formula & symmetry & method & result \\
\hline
GeHCl$_3$ & No. 62 & r2SCAN+D4 & cell volume V (20 atoms) 495.0 Å³ \\
Ba2ZrTiO6 & Fm-3m & LDA+U+SOC & cell volume V 528.2 Å³; number of formula units Z 4; volume per atom 13.20 Å³ \\
Zr$_3$HfO$_8$ & No. 25 & r2SCAN & cell volume V 134.6 Å³; number of atoms in the cell 12 \\
ScBSF$_4$ & No. 216 & SevenNet-0 (machine-learned potential) & cell volume V 339.8 Å³; number of atoms in the cell 28 \\
Mg$_3$ZnO$_4$ & No. 15 & PBE & cell volume V 311.4 Å³; number of atoms in the cell 32 \\
MgWO4 & I41/a & PBEsol & cell volume V 260.2 Å³; number of formula units Z 4 \\
Tl2OsI2Br4 & C2/m & r2SCAN+rVV10 & cell volume V (Z = 2) 568.1 Å³ \\
Y3MgH4 & P-3m1 & PBE & cell volume V 131.0 Å³; number of atoms in the cell 8; volume per atom 16.38 Å³ \\
CuIn$_2$GeO$_6$ & No. 187 & MACE-MPA-0 (machine-learned potential) & cell volume V 121.1 Å³; number of atoms in the cell 10 \\
GeSi$_2$O$_6$ & No. 62 & r2SCAN & cell volume V (36 atoms) 306.4 Å³ \\
Cu$_2$HfZrSe$_4$ & No. 42 & r2SCAN & cell volume V 768.6 Å³; number of formula units Z 4 \\
GaAl$_3$As$_3$Sb & No. 46 & PET-OMat-S (machine-learned potential) & cell volume V 806.6 Å³; number of formula units Z 4; volume per atom 25.21 Å³ \\
Rb2K2ZnP2 & R-3m & r2SCAN & cell volume V (hexagonal axes) 761.4 Å³; number of formula units Z 3 \\
Ac$_3$Cu$_4$Si$_4$ & No. 139 & r2SCAN & cell volume V (22 atoms) 456.1 Å³ \\
HgPt$_2$Se$_3$ & No. 164 & r2SCAN+rVV10 & cell volume V 251.6 Å³; number of formula units Z 2 \\
TiNbAl$_6$ & No. 123 & PBEsol & cell volume V (8 atoms) 124.3 Å³ \\